Compound  Space group  System  Theory  Result
Np1 O6 V2  C2/m  neptunium-237 Mössbauer spectra  r2SCAN  isomer shift against NpAl2 (Np) -7 mm/s
Cu2 O5 Sc2  Pna2₁  -  r2SCAN+U  largest atomic moment 0.67 μB; magnetisation 0.00 T; lead of parallel spins over the best other order -1 meV per magnetic atom
Bi2 Pd1 Ti4  I4/mcm  -  r2SCAN  quadrupole coupling size (Pd) 20.9 MHz; highest NQR line (Pd) 6.10 MHz; field gradient Vzz (Bi) -15.0 ×10²¹ V/m²; field gradient's asymmetry (Bi) 0.46; quadrupole coupling size (Bi) 153 MHz; highest NQR line (Bi) 25.1 MHz
Au1 Cu2 Mg1  Pmmn  -  r2SCAN  volume 14.4 Å³ per atom
Ti2GaAl2  P4/m  -  r2SCAN  shear modulus 85.0 GPa; Young's modulus 206 GPa; Poisson ratio 0.21; density 4.63 g/cm³; hydrostatic bulk modulus 119 GPa; universal anisotropy index 0.38
monoclinic La₂Ti₂O₇  -  -  r2SCAN  vibrational free energy (50 K) 63 meV/atom; vibrational free energy (100 K) 61 meV/atom; vibrational free energy (200 K) 51 meV/atom; vibrational free energy (298 K) 34 meV/atom; vibrational free energy (600 K) -56 meV/atom; vibrational free energy (1000 K) -231 meV/atom
Rb2CdZnP2  P-6m2  -  r2SCAN+rVV10  energy above hull 41 meV/atom; cohesive energy 2.43 eV/atom; density 4.10 g/cm³
ordered Cd₀.₂Zn₀.₈Te  P3m1  Ag incorporated on the Cd sublattice  r2SCAN+rVV10, against HSE06's band edges  peak of the defect's emission 1.12 eV; defect's classical barrier to capture 1.71 eV